First-principles data

Compound	Space group	Method	Volume of the conventional unit cell [Å³]	Number of formula units Z	Volume per atom [Å³]
Ba6Pd intermetallic	P21/m	DFT (r2SCAN)	798.4	2	57.03
GaInNAs	P3m1	DFT (PBEsol)	75.40	1	18.85